With HISS, we obtain for orthorhombic Ta₆W₅Nb in Immm a theoretical energy gap of 0.00 eV.
Calculations on TaRu3Si2 in P4/mmm with DFT (r2SCAN) (remark: metallic, and in good metals electrons carry most of the heat) yield a bulk-to-shear modulus ratio of 2.76, a longitudinal wave velocity of 6.08 km s⁻¹, a shear wave velocity of 3.00 km s⁻¹, a mean sound velocity vm of 3.37 km s⁻¹, a Debye temperature TD of 422 K and a κL,min of 1.2 W/m-K.
With r²SCAN+rVV10, we obtain for triclinic C₉H₁₄F₅PSe in P-1 an energy above hull (E_hull) of 234 meV atom⁻¹, a cohesive energy Ec of 4.24 eV per atom and a ρ_calc of 1.84 g/cm^3.
Calculations on cubic NaPdH₃ in Pm-3m with DFT (r2SCAN) yield a PDOS(EF) of palladium 4d orbitals per eV per atom of Pd of 0.22 and a PDOS(EF) of hydrogen 1s orbitals per eV per atom of H of 0.087.
With r²SCAN+rVV10, we obtain for amorphous Sb₂₁S₆₅Te₁₄ (remark: a learned potential made the glass; this method failed its lab check; its conductivities tend to be low) a κAF(100 K) of 0.147 W/m-K, a κAF(150 K) of 0.160 W/m-K, a κAF(200 K) of 0.166 W/m-K, a κAF(250 K) of 0.169 W/m-K, a κAF(400 K) of 0.173 W/m-K and a κAF(500 K) of 0.174 W/m-K.
With r²SCAN+rVV10, we obtain for rhombohedral Ge₂MnSe₄ in R-3m (at 1 GPa) a frequency of the lowest Γ-point optical mode (negative values denote imaginary frequencies) of 40.06 cm^-1.
Calculations on the (100) tetragonal SrAg₃Ga surface in I4mm (4.7 Å film) with optB88-vdW (remark: doubtful) yield an electron work function of 3.65 eV.
With SevenNet-0 (machine-learned potential), we obtain for rhombohedral Hg₂Mg₃S₄Se in R3m (remark: without LO-TO splitting) a top zone-centre optical mode of 337 cm^-1.
Calculations on tetragonal BaCaMnO₄ in I4mm (on the lattice of BaSrMnO4) with hybrid DFT (HSE06) yield a theoretical energy gap of 2.04 eV.
Calculations on electrons in YSc(BO3)2 in R-3 with r²SCAN + spin-orbit coupling yield a Seebeck coefficient α for a doping density of 1e+18/cm³ at 600 K of -751 μV/K, a Seebeck coefficient α for a doping density of 1e+19/cm³ at 600 K of -553 μV/K, a Seebeck coefficient α for a doping density of 1e+20/cm³ at 600 K of -356 μV/K and a Seebeck coefficient α for a doping density of 1e+21/cm³ at 600 K of -167 μV/K.
Calculations on cubic NiFe in Pm-3m with PBEsol+DMFT yield a largest long-lived d-shell local moment in the paramagnetic state of 2.522 Bohr magnetons and a maximum equal-time d-shell moment of 2.733 Bohr magnetons.
Calculations on ZrRuCoAl in F-43m with MACE-MPA-0 (machine-learned potential) yield a G_VRH of 94.92 GPa, a Hill-averaged Young's modulus of 242.7 GPa, a second-order elastic constant C11 of 299.0 GPa, a second-order elastic constant C12 of 124.1 GPa, a second-order elastic constant C44 of 100.2 GPa and a Poisson's ratio from the Hill-averaged bulk and shear moduli of 0.278.
Calculations on monoclinic SrGa₂TiO₆ in C2/c with DFT (r2SCAN) yield a 4s orbital population per Ga atom (occupied states) of 0.5, a mean energy of the filled gallium 4s states measured from the valence band edge of -5.30 eV, a 4p orbital population per Ga atom (occupied states) of 0.7, a mean energy of the filled gallium 4p states measured from the valence band edge of -3.12 eV, a 3d orbital population per Ti atom (occupied states) of 2.1 and a mean energy of the filled titanium 3d states measured from the valence band edge of -2.61 eV.
With r²SCAN+rVV10 with HSE06 band edges, we obtain for the Seᵢ defect in 3R-MoSe₂ (in the growth that favours it most) a formation energy ΔEf with the Fermi level at the center of the bandgap of 3.72 eV.
With DFT (PBEsol), we obtain for Au2Ge in Fm-3m (on the lattice of Au2Si) a mean density of states in a window of roughly ±0.2 eV centred on EF of 0.365 states/eV per atom, an average electron speed at the Fermi level of 11.24 10⁵ m/s, a G_VRH of 20.66 GPa, a Hill-averaged Young's modulus of 59.56 GPa, a second-order elastic constant C11 of 193.0 GPa and a second-order elastic constant C12 of 157.5 GPa.
Calculations on cubic CaTiPb₂O₆ in F-43m with DFT (PBEsol) yield a CBM effective mass of 0.37 m_0.